Calculated properties

* W2Os3Pd3 (space group P-6m2): r2SCAN unit cell volume (8 atoms) 118.1 Å³
* Co2CuTe (space group P-3m1, no. 164): r2SCAN unit cell volume 279.5 Å³, number of formula units Z 4